DFT results

monoclinic ScTi2Se4 (scandium titanium selenide) (C2/m); r2SCAN; Curie-Weiss temperature θCW: 206 K
monoclinic Cu3Fe2(SeO3)6 (P21/c); r²SCAN+U; Curie-Weiss temperature θCW: -81 K
tetragonal CaFeCuC (calcium iron copper carbide) (P4/nmm); r2SCAN (remark: With all its spins parallel, the crystal lies 0.96 meV per spin above this order in r2SCAN, which is far less than in the model. So its spins don't follow the model, and none of these values can be relied on); Curie-Weiss temperature θCW: -135 K
K3ReClF6 (P4/mbm); r2SCAN; Curie-Weiss temperature θCW: -1.3 K
monoclinic NH4Ni(HCO2)Cl2 (C2/c); r²SCAN+U+rVV10; Curie-Weiss temperature θCW: 6.3 K
orthorhombic Na2Co(HPO3)2 (P212121); r²SCAN+U; Curie-Weiss temperature θCW: -13 K
hexagonal CsGdTeS (P-6m2); r²SCAN+rVV10; Curie-Weiss temperature θCW: -8.1 K
triclinic AgMoF6 (silver molybdenum fluoride) (P-1); r²SCAN+U; Curie-Weiss temperature θCW: -0.26 K